DFT results

At the r2SCAN meta-GGA level, the Hf-Au-Al compound HfAuAl (F-43m) shows a per-axis rms displacement of Hf atoms from equilibrium at 0 K of 0.029 angstrom, a per-axis rms displacement of Au atoms from equilibrium at 0 K of 0.029 angstrom and a per-axis rms displacement of Al atoms from equilibrium at 0 K of 0.050 angstrom.
At the DFT (PBEsol) level, cubic antiperovskite Ca<sub>3</sub>GeO (Pm-3m) shows a lowest q = 0 optical phonon frequency ν<sub>opt</sub> (minus sign if imaginary) of 102.8 1/cm.
According to r2SCAN+rVV10, TaN(100) [Fm-3m] on a Ga<sub>2</sub>AsP(100) [P-4m2] [zincblende (110)] substrate (remark: this method failed a lab check: work of separation) has a work of separation of 1.49 J/m2.
According to r2SCAN+rVV10, the neutral Se vacancy (Vac<sub>Se</sub>) (site 1 of 3) in W<sub>3</sub>VS<sub>5</sub>Se<sub>3</sub> (Pm) (24 atoms per supercell) has an average outward displacement of the defect's nearest neighbors of -0.061 angstrom and a largest displacement magnitude among host-lattice atoms of 0.092 angstrom.
At the r2SCAN meta-GGA level, the Ni-Rh-Ir-Pt compound Ni<sub>2</sub>Rh<sub>4</sub>IrPt (P4/mmm) shows a ⟨V<sub>Bader</sub>⟩(Ni) of 10.1 Å3, a ⟨V<sub>Bader</sub>⟩(Rh) of 13.7 Å3, a ⟨V<sub>Bader</sub>⟩(Ir) of 15.4 Å3 and a ⟨V<sub>Bader</sub>⟩(Pt) of 16.3 Å3.
According to r2SCAN meta-GGA, ScMn<sub>6</sub>Si<sub>6</sub> (scandium manganese silicide) (P6/mmm) has a DOS at the Fermi level of 0.21 per eV per atom.
According to r2SCAN meta-GGA, V<sub>3</sub>Ni<sub>20</sub>B<sub>6</sub> (vanadium nickel boride) (Fm-3m) has a J<sub>s</sub> of 0.055 T and a spin polarization at the Fermi level of -4 %.
At the r2SCAN+rVV10 level, C13H7F4N (P21) shows an energy above the convex hull of 361 meV/atom, an E<sub>coh</sub> per atom of 5.29 eV/atom and a mass density of 1.68 g/cm^3.
According to r2SCAN+U and HSE06, BiMnInO6 (P-31c) has a frequency of the most intense IR-active phonon of 473 1/cm, an infrared intensity I<sub>IR</sub> of the strongest IR-active phonon of 2782 km/mol, an infrared intensity sum of 7701 km/mol and a maximum polar LO phonon wavenumber of 677 1/cm.
According to r2SCAN meta-GGA, AgBiW2O8 (I-4) has a highest linear electro-optical (Pockels) coefficient of 4.82 pm/V, a largest product of the cubed refractive index and the Pockels coefficient of 53.1 pm/V and a maximum electro-optic figure of merit n³r/ε (ε along the field) of 1.44 pm/V.
At the LDA+U level, a Cr atom occupying a Mn lattice site (CrMn) in H<sub>4</sub>MnPO<sub>5</sub>F (P-1) (substituted fraction x = 1/4) shows a net spin magnetisation per cell of 19 μ_B and a largest local magnetic moment (spin contribution) of 4.660 μ_B.
At the r2SCAN meta-GGA level, the Mg-Ni-Ga compound MgNiGa<sub>4</sub> (Cmcm) (remark: metallic, and in good metals electrons carry most of the heat) shows a B/G ratio of 2.48, a speed of sound (longitudinal) of 4.61 km s⁻¹, a shear-wave speed c<sub>s</sub> of 2.36 km s⁻¹, a mean sound velocity v<sub>m</sub> of 2.65 km s⁻¹, a T<sub>Debye</sub> of 313 K and a κ<sub>ph</sub>,min of 0.82 W/mK.
At the r2SCAN meta-GGA level, Sc4SeS3 (P63/mmc) shows a superconducting pairing gap of 0.029 meV, a London penetration depth λ<sub>L</sub> of 79 nm, a coherence length in the superconducting state of 2100 nm, a Sommerfeld constant γ including the electron-phonon factor (1 + λ) of 10 mJ/(K² mol of formula units), a Fermi-level density of states g(E<sub>F</sub>) summed over spin of 0.39 per eV per atom and an intraband plasma frequency Ω<sub>p</sub> of 2.9 eV.
According to r2SCAN meta-GGA, V<sub>2</sub>PdAuS<sub>4</sub> (vanadium palladium gold sulfide) (P312) (+0.5% axial strain in the [0001] direction) has a cell volume per atom of 16.4 Å3/atom.
At the r2SCAN+U shifted to the HSE06 gap level, BaMoF<sub>6</sub> (barium molybdenum fluoride) (P-1) shows a refractive index in the long-wavelength limit of 1.64, an ε<sub>∞</sub> of 2.69, an index of refraction at 589 nm of 1.66, a long-wavelength birefringence of 0.068, a birefringence Δn at 589 nm of 0.075 and a lowest photon energy with direct absorption coefficient α<sub>dir</sub> ≥ 1 μm⁻¹ of 5.14 eV.
At the r2SCAN+rVV10 level, the Ba-Rh compound Ba<sub>4</sub>Rh (Cmmm) shows a mean atoms-in-molecules (AIM) charge on Ba of 0.54 e and a mean atoms-in-molecules (AIM) charge on Rh of -1.91 e.
According to r2SCAN meta-GGA, Li<sub>2</sub>PbTa<sub>2</sub>O<sub>7</sub> (lithium lead tantalum oxide) (I4/mmm) has a rigidity modulus of 82.0 GPa, a modulus of elasticity in tension of 200 GPa, a Poisson's ratio ν of 0.22, a mass density of 8.09 g/cm^3, a bulk modulus of 95.2 GPa and a Ranganathan–Ostoja-Starzewski anisotropy index of 1.5.
According to DFT (PBEsol), HfZrSi<sub>2</sub>C<sub>4</sub> (P3m1) (under biaxial strain of +4.5% in the (0001) plane) has a calculated smallest valence-to-conduction band gap at the same k-point of 1.158 eV.
According to r2SCAN meta-GGA, the (311) face of Ni<sub>2</sub>Zn<sub>3</sub>Si (nickel zinc silicide) (Fd-3m) (non-spin-polarized) has a surface energy of 1.60 J/m2.
According to r2SCAN meta-GGA, Sr<sub>2</sub>CaNi<sub>7</sub>B<sub>2</sub> (strontium calcium nickel boride) (R-3m) has a bulk modulus K of 101 GPa.
At the PET-OMat-S (machine-learned potential) level, In<sub>2</sub>AlN<sub>2</sub>P (P3m1) shows a lowest q = 0 optical phonon frequency ν<sub>opt</sub> (minus sign if imaginary) of 33.49 1/cm.
At the r2SCAN+rVV10 level, the Ti-Mn-Ir-Pd compound TiMnIrPd (P4<sub>2</sub>/mmc) shows a cell volume per atom of 14.5 Å3/atom.
At the PBEsol+SOC level, the (0001) surface of Ta2MoCo9 (P-3m1) (6.2 Å film) shows a workfunction of 4.97 eV.
According to HSE06 hybrid DFT, Rb<sub>6</sub>Au<sub>2</sub>BrCl<sub>3</sub> (C2/m) has a calculated smallest direct gap of 3.88 eV, a calculated E<sub>g</sub>^SOC of 3.61 eV and a calculated smallest same-k valence-to-conduction gap with SOC of 3.82 eV.